Computed values

orthorhombic antimony selenobromide (No. 62)
functional: a photodiode's simulation (drift-diffusion, with HSE06's gap and AMSET on r2SCAN's bands)
photodiode bandwidth: 1.18 GHz
bandwidth-efficiency product: 1.18 GHz
saturation current density: 374.2 A/cm²
quantum efficiency at 355 nm: 100 %